Calculated properties

## tetragonal Sn5SrBa4O15 (#123)
r²SCAN results
energy above hull: 7 meV/atom
cohesive energy: 5.21 eV/atom
density: 7.00 g/cm³
formation energy with spin-orbit coupling: -2.454 eV/atom

## rhombohedral HgSrF6 (#166)
r²SCAN results
energy above hull: 55 meV/atom
cohesive energy: 3.14 eV/atom
density: 5.92 g/cm³
formation energy with spin-orbit coupling: -2.215 eV/atom

## SrPu2S4 (Cmcm)
r2SCAN+rVV10 results
energy above hull: 49 meV/atom
cohesive energy: 5.30 eV/atom
density: 6.49 g/cm³
formation energy with spin-orbit coupling: -2.181 eV/atom

## rhombohedral FeMgO3 (#148)
r2SCAN+U results
energy above hull: 105 meV/atom
density: 4.26 g/cm³

## monoclinic SnYbBr4 (#10)
r2SCAN+rVV10 results
energy above hull: 52 meV/atom
cohesive energy: 3.43 eV/atom
density: 5.18 g/cm³
formation energy with spin-orbit coupling: -1.464 eV/atom

## orthorhombic Ra3Li4As4 (#71)
r2SCAN+rVV10 results
energy above hull: 11 meV/atom
cohesive energy: 3.18 eV/atom
density: 5.91 g/cm³
formation energy with spin-orbit coupling: -1.020 eV/atom

## rhombohedral Y2SiCl2 (#166)
r2SCAN+rVV10 results
energy above hull: 0.0 meV/atom
cohesive energy: 5.09 eV/atom
density: 3.52 g/cm³

## tetragonal K2RbSeF (#123)
r2SCAN+rVV10 results
energy above hull: 15 meV/atom
cohesive energy: 3.21 eV/atom
density: 3.17 g/cm³

## tetragonal FeBaK2O4 (#82)
r2SCAN+U results
energy above hull: 63 meV/atom
density: 3.84 g/cm³

## tetragonal Ga2PoSe4 (#87)
r2SCAN+rVV10 results
energy above hull: 0.0 meV/atom
cohesive energy: 3.31 eV/atom
density: 5.96 g/cm³
formation energy with spin-orbit coupling: -0.558 eV/atom

## rhombohedral PuLi2Rb2O6 (#166)
r²SCAN results
energy above hull: 110 meV/atom
cohesive energy: 4.32 eV/atom
density: 5.03 g/cm³
formation energy with spin-orbit coupling: -2.130 eV/atom

## monoclinic C3H2K2O5 (#14)
r2SCAN+rVV10 results
energy above hull: 117 meV/atom
cohesive energy: 5.00 eV/atom
density: 2.15 g/cm³